Calculated properties

When Pb2LiB5O10 (space group P21/m) is calculated with r2SCAN shifted to the HSE06 gap, the refractive index n (λ → ∞) is 1.83, the optical permittivity ε_opt is 3.34, the refractive index at 589 nm is 1.86, the static electronic birefringence is 0.025, the Δn(589 nm) is 0.027 and the Abbe number is 37.

When VMg3Cl8 (space group R-3m) is calculated with r2SCAN+U+rVV10 shifted to the HSE06 gap, the refractive index n (λ → ∞) is 1.73, the optical permittivity ε_opt is 2.99, the refractive index at 589 nm is 1.75, the static electronic birefringence is 0.033, the Δn(589 nm) is 0.035 and the Abbe number is 52.

When NpAgTlSe3 (space group Cmcm) is calculated with r2SCAN+rVV10 shifted to the HSE06 gap, the refractive index n (λ → ∞) is 2.96, the optical permittivity ε_opt is 8.78, the refractive index at 589 nm is 3.38, the static electronic birefringence is 0.157, the Δn(589 nm) is 0.323 and the lowest photon energy with direct absorption coefficient α_dir ≥ 1 μm⁻¹ is 1.72 eV.

We ran r2SCAN shifted to the HSE06 gap on CuRa2PoO6 (space group I4/mmm) and found that its refractive index n (λ → ∞) is 3.06, its optical permittivity ε_opt is 9.38, its refractive index at 589 nm is 2.55, its static electronic birefringence is 0.094, its Δn(589 nm) is 0.584 and its lowest photon energy with direct absorption coefficient α_dir ≥ 1 μm⁻¹ is 0.87 eV.

When AcLa2O4Br (space group P4/mmm) is calculated with r2SCAN shifted to the HSE06 gap, the refractive index n (λ → ∞) is 1.99, the optical permittivity ε_opt is 3.94, the refractive index at 589 nm is 2.03, the static electronic birefringence is 0.093, the Δn(589 nm) is 0.103 and the Abbe number is 31.

We ran r2SCAN+rVV10 shifted to the HSE06 gap on C8H14I2N2 (space group Cmce) and found that its refractive index n (λ → ∞) is 1.88, its optical permittivity ε_opt is 3.55, its refractive index at 589 nm is 2.07, its static electronic birefringence is 0.223, its Δn(589 nm) is 0.266 and its lowest photon energy with direct absorption coefficient α_dir ≥ 1 μm⁻¹ is 1.76 eV.

When BiBa3I3 (space group Pm-3m) is calculated with r2SCAN shifted to the HSE06 gap + spin-orbit coupling, the refractive index n (λ → ∞) is 2.43, the optical permittivity ε_opt is 5.90, the refractive index at 589 nm is 2.27, the lowest photon energy with direct absorption coefficient α_dir ≥ 1 μm⁻¹ is 0.87 eV, the calculated absorption threshold measured from the band-gap energy is 0.01 eV and the lowest photon energy with direct absorption coefficient α_dir ≥ 10 μm⁻¹ is 1.97 eV.

We ran r2SCAN+rVV10 shifted to the HSE06 gap on Ga2ZnTe2Se2 (space group P1) and found that its refractive index n (λ → ∞) is 2.81, its optical permittivity ε_opt is 7.90, its refractive index at 589 nm is 3.20, its static electronic birefringence is 0.080, its Δn(589 nm) is 0.247 and its lowest photon energy with direct absorption coefficient α_dir ≥ 1 μm⁻¹ is 2.24 eV.

We ran r2SCAN shifted to the HSE06 gap + spin-orbit coupling on TaCuBi2O6 (space group P21/c) and found that its refractive index n (λ → ∞) is 2.47, its optical permittivity ε_opt is 6.09, its refractive index at 589 nm is 2.65, its static electronic birefringence is 0.104, its Δn(589 nm) is 0.149 and its lowest photon energy with direct absorption coefficient α_dir ≥ 1 μm⁻¹ is 2.54 eV.

When CeKRb2Cl6 (space group P21/c) is calculated with r2SCAN+U shifted to the HSE06 gap, the refractive index n (λ → ∞) is 1.53, the optical permittivity ε_opt is 2.34, the refractive index at 589 nm is 1.54, the static electronic birefringence is 0.003, the Δn(589 nm) is 0.003 and the Abbe number is 63.

We ran r2SCAN+rVV10 shifted to the HSE06 gap on ZrTl2Br2Cl4 (space group C2/m) and found that its refractive index n (λ → ∞) is 2.06, its optical permittivity ε_opt is 4.25, its refractive index at 589 nm is 2.14, its static electronic birefringence is 0.007, its Δn(589 nm) is 0.009 and its Abbe number is 19.

When Ag2TlAsS4 (space group I222) is calculated with r2SCAN shifted to the HSE06 gap, the refractive index n (λ → ∞) is 2.57, the optical permittivity ε_opt is 6.59, the refractive index at 589 nm is 2.79, the static electronic birefringence is 0.135, the Δn(589 nm) is 0.156 and the lowest photon energy with direct absorption coefficient α_dir ≥ 1 μm⁻¹ is 2.47 eV.